Calculated properties

Compound	Space group	Theory	Result
η-Hf3N2	R-3m	the bands' velocities (r2SCAN, with PBEsol's spin-orbit correction)	Drude plasma frequency from r2SCAN, SOC-corrected where applicable 3.49 eV
SrCa2Ga2Al2	R-3m	DFT-r2SCAN	G-modulus 25.9 GPa; elastic modulus (E) 61.2 GPa; Poisson ratio 0.18; mass density 3.30 g cm⁻³; bulk modulus (K) 24.2 GPa; universal anisotropy index (5G_V/GR + KV/KR − 6) 3.0